Q: What does DFT (r2SCAN) give for SnAlFe6 (space group P4/mmm, tetragonal)?
A: The V/N is 13.0 Å³/atom.

Q: What does r2SCAN+U+rVV10 give for UCuCl6 (space group C2/m, monoclinic)?
A: The mean Bader basin volume V_Bader of Cu is 12.1 Å^3, the mean Bader basin volume V_Bader of U is 17.2 Å^3 and the mean Bader basin volume V_Bader of Cl is 28.5 Å^3.

Task: estimate the DFT (r2SCAN) result for Li3N2 (space group Immm, orthorhombic).
Answer: formation energy from the elements -0.32 eV per atom

Task: estimate the PET-OMAD-S (machine-learned potential) result for In3Ga2Al2N7 (space group I-4m2).
Answer: B0 162 GPa

Task: estimate the r2SCAN+U+rVV10 result for Fe2HgCsCl8 (space group C2, monoclinic).
Answer: calculated E_gap 0.00 eV

Task: estimate the r2SCAN+U+rVV10 result for V2IBr3 (space group C2/m, monoclinic).
Answer: Néel transition temperature 25 K, mean-field ordering temperature 67 K and ΘCW -95 K

When Y3Ga5O12 (Ia-3d) is measured, the Debye temperature is 585 K (garnet, from elastic constants).
Q: What does PBE0 give for Y3Ga5O12 garnet?
A: The Debye temperature (ΘD) is 581 K.

Q: What does DFT-PBEsol give for SnCuSc (space group P6_3mc, hexagonal)?
A: The V/N is 18.5 Å³/atom.

Q: What does r2SCAN + spin-orbit coupling give for negative charge carriers (e⁻) in tetragonal potassium hexachlorostannate(IV)?
A: The Seebeck coefficient at 600 K and a carrier concentration of 1e+18 cm⁻³ is -522 μV/K, the Seebeck coefficient at 600 K and a carrier concentration of 1e+19 cm⁻³ is -325 μV/K and the Seebeck coefficient at 600 K and a carrier concentration of 1e+20 cm⁻³ is -147 μV/K.

Experiment gives PbAl2O4 (P21) a density of 5640 kg/m³.
Task: estimate the DFT (r2SCAN) result for lead aluminate (space group Ama2, orthorhombic).
Answer: ΔE_hull 6 meV/atom, cohesive energy per atom 5.77 eV per atom, density ρ 5.42 g/cc and formation enthalpy with spin-orbit coupling -2.670 eV per atom

Task: estimate the DFT (r2SCAN) result for Gd4Ba3O9 (space group R3, rhombohedral).
Answer: mean Bader basin volume V_Bader of Ba 26.0 Å^3, mean Bader basin volume V_Bader of Gd 15.1 Å^3 and mean Bader basin volume V_Bader of O 16.1 Å^3

Q: What does DFT (r2SCAN) give for the (010) surface of Co6GaAl5 (space group Cmmm) (ending in Co2GaAl over Co2Al2)?
A: The E_vac − EF is 4.73 eV.

Task: estimate the r2SCAN + spin-orbit coupling result for negative charge carriers (e⁻) in K2SiAs2 (space group Ibam, orthorhombic).
Answer: Seebeck coefficient at 300 K and a carrier concentration of 1e+18 cm⁻³ -545 μV/K, Seebeck coefficient at 300 K and a carrier concentration of 1e+19 cm⁻³ -348 μV/K, Seebeck coefficient at 300 K and a carrier concentration of 1e+20 cm⁻³ -165 μV/K and Seebeck coefficient at 300 K and a carrier concentration of 1e+21 cm⁻³ -57 μV/K

Q: What does DFT (r2SCAN) give for Ta2W2O11 (space group C2)?
A: The bulk modulus is 77.6 GPa.

Task: estimate the DFT (r2SCAN) result for a neutral vacancy on the Ba sublattice in GaPdBa (space group P6_3/mmc, hexagonal) (24-atom supercell, elemental reference states).
Answer: formation energy 2.79 eV

Q: What does hybrid DFT (HSE06) give for Na2Zn2O3 (space group P43212)?
A: The calculated minimum direct band gap is 2.94 eV and the calculated band-gap energy (incl. SOC) is 2.94 eV.

Q: What does DFT (r2SCAN) give for the (110) face of Ta2Zn3O8 (space group C2/c, monoclinic) (top layer 2 O, then Zn, from the bulk band edges)?
A: The surface electron affinity χ is 3.40 eV.

Task: estimate the DFT (r2SCAN) result for Sc5Cu5O13 (space group P1, triclinic).
Answer: V/N 11.6 Å³/atom

Q: What does HSE06 + spin-orbit coupling give for p-type conduction in strontium pyroantimonate (space group Imma, orthorhombic)?
A: The Seebeck coefficient at 300 K and a carrier concentration of 1e+18 cm⁻³ is 654 μV/K, the Seebeck coefficient at 300 K and a carrier concentration of 1e+19 cm⁻³ is 456 μV/K, the Seebeck coefficient at 300 K and a carrier concentration of 1e+20 cm⁻³ is 263 μV/K and the Seebeck coefficient at 300 K and a carrier concentration of 1e+21 cm⁻³ is 93 μV/K.

Q: What does r2SCAN with HSE06 band edges give for a Sc self-interstitial in scandium carbodiimide (space group R-3c, rhombohedral) (μi fixed by the host's decomposition phases) (remark: further charges may be stable)?
A: The E_f(q = -3, EF = E_VBM) is 15.27 eV.

Q: What does r2SCAN+U give for NiCaP2O7 (space group P-1, triclinic)?
A: The net magnetization is 0.00 μB/atom.

Task: estimate the DFT (r2SCAN) result for Al2PtIrMg4 (space group P-6m2, hexagonal).
Answer: shear modulus 50.6 GPa, Young's modulus (Y) 130 GPa, Poisson's ratio 0.28, density ρ 6.36 g/cc, bulk modulus 96.1 GPa and universal elastic anisotropy (AU) 0.15

Task: estimate the r2SCAN shifted to the HSE06 gap result for AlFeY3S7 (space group P6_3, hexagonal).
Answer: calculated absorption edge offset above Eg 0.36 eV, direct absorption edge (α = 10 μm⁻¹) 3.61 eV, optical absorption coefficient for vertical transitions at a wavelength of 589 nm 0.00 per μm and ideal PCE at 0.5 μm absorber thickness (direct transitions only) 3.6 %

Task: estimate the r2SCAN+U shifted to the HSE06 gap result for CoHg2KO4 (space group I222, orthorhombic).
Answer: static refractive index n(0) 2.19, electronic dielectric constant 4.78, index of refraction at 589 nm 2.35, long-wavelength birefringence 0.326, optical anisotropy Δn (589 nm) 0.447 and direct absorption edge (α = 1 μm⁻¹) 2.48 eV